Calculations on B2 Cr1 Nb2 (P4/mbm) with r²SCAN yield a unit cell volume (10 atoms) of 114.2 Å³ and a volume per atom of 11.42 Å³. Calculations on As4 Be2 Ge1 Si1 (P2₁) with r2SCAN+rVV10 yield a volume of the unit cell of 613.4 Å³, a number of atoms in the cell of 32 and a volume per atom of 19.17 Å³. Calculations on MnCoSn (Cmcm) with PET-OMat-S (machine-learned potential) yield a unit-cell volume (12 atoms) of 178.1 Å³ and a volume per atom of 14.84 Å³. Calculations on Ca1 Lu1 Zn1 (I4mm) with rMS-RPBEl yield a conventional cell volume of 165.3 Å³ and a number of formula units Z of 2. With optB86b-vdW, we obtain for Ge1 S2 (P4₂/nmc) a conventional cell volume of 545.0 Å³, a number of atoms in the cell of 24 and a volume per atom of 22.71 Å³. With HSE, we obtain for Ag4Sb2O5 (Pnna) a conventional cell volume of 763.8 Å³ and a number of formula units Z of 4. With r2SCAN+U, we obtain for Ca1 F5 V1 (C2/c) a conventional cell volume of 406.3 Å³ and a number of atoms in the cell of 28. With LAK, we obtain for Li2SnS2Se (Cmc21) a volume of the unit cell of 572.8 Å³, a number of atoms in the cell of 24 and a volume per atom of 23.86 Å³.